PbSr2BaF8 (I4/mmm) was studied in DFT-r2SCAN, where its energy above the ground-state hull equals 10 meV/atom, its cohesion energy equals 5.09 eV/atom, its ρ_calc equals 5.36 g/cm^3 and its DFT+SOC formation energy equals -3.765 eV/atom.
ordered GaP0.2As0.8 (I-4m2) ((001)-plane biaxial strain: +1.6%) was studied in DFT-PBEsol, where its strain energy per atom equals 4.054 meV/atom and its half-trace of the in-plane stress tensor (compression negative) equals 1.798 GPa.
Rb3KZn2Sn2 (Pm) was studied in r2SCAN shifted to the HSE06 gap, where its calculated absorption threshold measured from the band-gap energy equals 0.23 eV, its direct-transition absorption onset at α = 10 × 10⁴ cm⁻¹ equals 1.80 eV, its coefficient of direct absorption for 589 nm light equals 38 per μm and its limiting efficiency of a 0.5-micrometre-thick solar cell based on the direct absorption spectrum equals 20.5 %.
Within r2SCAN + spin-orbit coupling, ZnCa2N2 (I4/mmm) (remark: The undoped crystal's own electrons and holes change the coefficient by 10 μV/K or more up to 10¹⁹ per cm³ at 900 K, and the second set's often at heavier doping and lower temperature too. Those values hang on the gap, and on giving electrons and holes the same relaxation time. r2SCAN usually makes a gap too narrow. HSE06 gives these bands a gap of 1.63 eV) is found to have an undoped electrical conductivity over relaxation time along the a axis at 600 K of 0.0015 ×10¹⁸ per Ω m s, an undoped electrical conductivity over relaxation time along the a axis at 900 K of 0.062 ×10¹⁸ per Ω m s, an undoped conductivity σ along lattice vector c divided by scattering time τ at 600 K of 0.00010 ×10¹⁸ per Ω m s and an undoped conductivity σ along lattice vector c divided by scattering time τ at 900 K of 0.0041 ×10¹⁸ per Ω m s.